- YInO3 [P63cm]: HSEsol cell volume V 408.3 Å³, number of formula units Z 6
- Ba2RuHgO6 [Fm-3m]: r²SCAN cell volume V (40 atoms) 591.6 Å³